Calculated properties

PBEsol+DMFT predicts that B2Co3Ga2 in Cmmm has an electronic heat capacity coefficient γ of 13.398 mJ/(mol K²).